{"compound": "Ag2HgSnTe2S2", "space_group": "C2", "system": "Li on Hg's site, in the growth that favours it most", "method": "r2SCAN+rVV10 with HSE06 band edges", "E_f(q = 0, EF = E_VBM) [eV]": 0.69, "E_f(q = -1, EF = E_VBM) [eV]": 0.81}